Calculations on C6H10N4O [P-1] with HSE06+D3 yield a maximum distance from N to its first-shell neighbors of 1.163 Å.